Calculated properties

formula & space group & case & functional & remark & formation energy E$_f$ of the defect with charge 0 for a Fermi level at the top of the valence band [eV] & formation energy E$_f$ of the defect with charge -1 for a Fermi level at the top of the valence band [eV] \\
\hline
monoclinic Sr$_2$Sb$_2$O$_2$Se$_3$ & No. 12 & Li$_{\mathrm{Sr}}$, in the growth environment that most promotes this defect & r2SCAN with HSE06 band edges & By its imaginary polar vibration the perfect crystal would distort at 0 K, and these numbers are for the undistorted form & 0.41 & 0.42 \\